HfPdMn (I4mm); GGA-PBEsol; unit cell volume: 96.33 Å³; number of atoms in the cell: 6
Zr2SbAs3S12 (Pm); PET-MAD-S 1.6 (machine-learned potential); unit cell volume: 517.4 Å³; number of formula units Z: 1
HgTlCl (P4/nmm); HSE12; conventional cell volume: 193.6 Å³; number of atoms in the cell: 6
niobium monophosphide (NbP) (P-6m2); PET-MAD-S 1.6 (machine-learned potential); volume of the unit cell (Z = 1): 31.94 Å³
TiRh4 (I4/m); r2SCAN meta-GGA; unit cell volume: 139.8 Å³; number of formula units Z: 2
ordered Na0.75Li0.25NbO3 (R3); GGA-PBEsol; unit cell volume (hexagonal axes): 699.9 Å³; number of atoms in the cell: 60
Hf2AgZn2 (P4/mbm); r2SCAN meta-GGA; unit cell volume: 177.5 Å³; number of atoms in the cell: 10
AuAgBr6 (P312); rMS-RPBEl; volume of the conventional unit cell: 244.4 Å³; number of atoms in the cell: 8